Simulation summary

tetragonal Sn6Rh4Ca (I-42m) | r²SCAN | elastic stiffness C11: 206 GPa | elastic stiffness C12: 58.1 GPa | elastic stiffness C13: 71.4 GPa | elastic stiffness C33: 219 GPa | elastic stiffness C44: 61.9 GPa | elastic stiffness C66: 37.6 GPa
orthorhombic Nb3Ti2B6 (Cmmm) | r²SCAN | elastic stiffness C11: 571 GPa | elastic stiffness C12: 98.2 GPa | elastic stiffness C13: 148 GPa | elastic stiffness C22: 536 GPa | elastic stiffness C23: 130 GPa | elastic stiffness C33: 478 GPa